First-principles data

When Al₃Be₄SiY₄ [#187] is calculated with phonons alone in r2SCAN, at 300 K, the electronic mean free path ℓ at T = 300 K calculated with r²SCAN is 3.9 nm. When Si₂Ta [#63] is calculated with r2SCAN+rVV10, the average DOS within approximately ±0.2 eV of the Fermi level is 0.368 states/eV per atom. When Al₂Ru₂Sc [#127] is calculated with DFT-r2SCAN, the lightness in the CIE L*a*b* color space is 75, the CIELAB a* (+ red, − green) is 2, the yellowness (b*) is 2 and the chroma C* is 3. When AgAuGa2Te8 [P-1] is calculated with DFT-HSE06 (remark: doubtful: it relaxed to a cell whose proportions differ from the given one's by over 8%), the ΔHf is -0.08 eV atom⁻¹. We ran GW (G0W0@r2SCAN) on Pb₇S₆Se₂Sn [#12] ((100) plane strained biaxially by -1.5%) and found that its computed minimum direct band gap is 0.428 eV. When a K₄P₂S₆·4H₂O(011) slab [#14] (H-terminated, with O beneath, from the bulk band edges) is calculated with DFT-r2SCAN, the CBM depth below vacuum is 1.15 eV. We ran DFT (LDA) on Pd substituting for Co (site 1 of 5) in FeCo4 [P-6m2] (12.5% Pd) and found that its average DOS within approximately ±0.4 eV of the Fermi level is 1.420 states/eV per atom, its DOS spin polarization near EF is -8.45 %, its total magnetic moment per cell is 14.6 μ_B and its largest atomic spin magnetic moment is 2.257 μ_B. When a CHf₄N(010) slab [#65] (d_slab = 3.8 Å) is calculated with DFT-r2SCAN, the average DOS within approximately ±0.2 eV of the Fermi level is 0.907 states/eV per atom. When a NbReSi(011) slab [#46] (terminated by a half layer of Nb, with 2 Nb beneath and, on the other side, terminated by a half layer of Nb, with Nb and 2 Si beneath) is calculated with DFT-r2SCAN, the mean specific surface energy is 2.97 J/m2 and the mean direction-averaged surface stress (tensile positive) is 3.0 N/m. We ran r2SCAN+rVV10 on BiLa₃Ru [#6] and found that its average net Bader charge per La atom is 1.09 e, its average net Bader charge per Ru atom is -1.58 e and its average net Bader charge per Bi atom is -1.70 e. We ran DFT-r2SCAN on a neutral Nb-on-Ta antisite in TaNbSn [I4mm] (27-atom cell, from the pure elements) and found that its energy of formation is -0.25 eV. We ran DFT-r2SCAN on Cu₇Mg [#225] and found that its absorption cross section per unit volume of a small sphere in water from 400 to 700 nm is 31 μm²/μm³ and its absorption cross section per unit volume of a small sphere in water from 700 to 1350 nm is 0.98 μm²/μm³. We ran r2SCAN+rVV10 on Ce₂CrRb₃S₆ [#12] and found that its me* is 4.80 mₑ. When N₂VY [#194] is calculated with r2SCAN shifted to the HSE06 gap, the RI (long-wavelength limit) is 4.42, the high-frequency dielectric constant ε∞ is 19.5, the n(589 nm) is 4.11, the long-wavelength Δn is 0.982, the optical anisotropy Δn (589 nm) is 0.662 and the direct absorption onset at α = 1 μm⁻¹ is 0.87 eV. We ran DD-RSH-CAM on Cl(S) in PtS₂ [#166] and found that its ε(0/+1) − Ev is 1.02 eV, its Ec − ε(0/+1) is 0.70 eV and its ε(-1/0) − Ev is 1.62 eV. When Sr3In2Bi3 [Cmcm] is calculated with r2SCAN+rVV10, the worst-axis resistivity scaling figure of merit ρ0 × λ is 163 ×10⁻¹⁶ Ω m². When P4/nmm AgLaOS(102) on F-43m InP(110) is calculated with r2SCAN+rVV10, the work per unit area to separate the interface into two free surfaces is 0.82 J/m2, the shortest interfacial contact distance is 2.23 Å and the interface dipole is -0.94 eV. When Cu₈Pt [#139] is calculated with DFT-r2SCAN, the computed band-gap energy is 0.00 eV. We ran HSEsol on CrTiV₄ [#216] and found that its atomic volume is 13.2 Å³/atom. When Ti on Hf's site next to Zr on Hf's site in monoclinic HfO2 [P21/c] is calculated with DFT-HSE06, the pairing energy (positive if bound) for Fermi level at the host's own trapped hole's level is -0.01 eV, the pairing energy (positive if bound) for Fermi energy at mid-gap is 0.01 eV, the pairing energy (positive if bound) for Fermi energy at the conduction band edge is -0.04 eV and the pairing energy (positive if bound) for neutral pair from neutral constituents is 0.01 eV. When holes in C3H5LiO2 [P21/c] is calculated with r2SCAN + SOC (remark: The holes are so heavy that they may hop rather than move in bands, which the calculation assumes), the Seebeck coefficient (1e+18 cm⁻³ doping, 300 K) is 810 μV/K, the Seebeck coefficient (1e+19 cm⁻³ doping, 300 K) is 612 μV/K, the Seebeck coefficient (1e+20 cm⁻³ doping, 300 K) is 414 μV/K and the Seebeck coefficient (1e+21 cm⁻³ doping, 300 K) is 221 μV/K. We ran DFT-PBEsol on Co₅Fe₃ [#47] and found that its ΔHf is 0.01 eV atom⁻¹. We ran DFT-r2SCAN on Ge₃Rh₆SiY [#187] and found that its ΔHf is -0.87 eV atom⁻¹. We ran r2SCAN+rVV10 shifted to the HSE06 gap on C₅H₃BrO₂ [#14] and found that its direct absorption onset at α = 1 μm⁻¹ is 3.60 eV, its computed absorption threshold measured from the band-gap energy is 0.18 eV, its direct absorption onset at α = 10 μm⁻¹ is 3.82 eV, its α at 589 nm (direct transitions only) is 0.00 per μm and its theoretical maximum power conversion efficiency of a 0.5 μm thick solar cell from direct absorption is 0.8 %.